First-principles data

Within r²SCAN, the (30-31) surface of niobium phosphide [P-6m2] is found to have a surface energy γ of 2.4 J m-2.

Within r²SCAN, Ti5Sb3S [P63/mcm] is found to have a Ti 3d projected DOS at the Fermi level (states/eV per Ti atom) of 1.02, a Sb 5s projected DOS at the Fermi level (states/eV per Sb atom) of 0.010, a Sb 5p projected DOS at the Fermi level (states/eV per Sb atom) of 0.080 and a S 3p projected DOS at the Fermi level (states/eV per S atom) of 0.091.